Simulation summary

compound  symmetry  functional  refractive index at long wavelengths  electronic permittivity  refractive index at 589 nm  birefringence at long wavelengths  birefringence at 589 nm  onset of direct absorption at 1 per μm [eV]
C2S2ScY3  P3m1  r²SCAN shifted to the HSE06 gap  3.31  11.0  3.32  0.358  0.349  1.03
Fr2S2V  Ibam  r²SCAN+rVV10 shifted to the HSE06 gap  2.26  5.13  2.22  0.170  0.496  1.51
Co3F4O2  P21/c  r²SCAN+U shifted to the HSE06 gap  2.09  4.38  2.37  0.300  0.523  2.52
At3La  Cmcm  r²SCAN shifted to the HSE06 gap + SOC  2.54  6.46  2.95  0.167  0.342  2.02